First-principles data

| formula | symmetry | functional | lowest ω_opt(Γ) (< 0 if imaginary) [cm⁻¹] |
|---|---|---|---|
| 2H-tungsten disulfide | P6₃/mmc | optB88-vdW | 26.55 |